{"compound": "Mg2HfO4", "space_group": "C2/m", "system": "Mg on Hf's site", "method": "r2SCAN with HSE06 band edges", "remark": "further charges may be stable", "PL FWHM (300 K, electron capture, initial charge -1) [eV]": 0.75}
{"compound": "Cd1 Mg2 Se3", "space_group": "Cc", "system": "lithium substitutional on cadmium", "method": "r2SCAN+rVV10 with HSE06 band edges", "remark": "further charges may be stable", "PL FWHM (300 K, electron capture, initial charge 0) [eV]": 0.47}